Calculated properties

r²SCAN predicts that ZrNb₃C₄ (space group No. 166) has an energy below which phonons contribute half of the electrical resistivity at 77 K of 17 meV.
r²SCAN predicts that L12 HfAl₃ has an energy below which phonons contribute half of the electrical resistivity at 77 K of 14 meV.
r²SCAN gives ordered Zr₀.₂₅Ti₀.₇₅N (space group No. 221) an energy below which phonons contribute half of the electrical resistivity at 77 K of 19 meV.